First-principles data

Task: estimate the HSE06 result for Cd2Mg2Cs4As3P [Fmm2, No. 42].
Answer: cell volume 1508 Å³ and number of formula units Z 4

Task: estimate the LDA result for SrPbPBr [R3m, No. 160].
Answer: cell volume (hexagonal axes, Z = 3) 347.1 Å³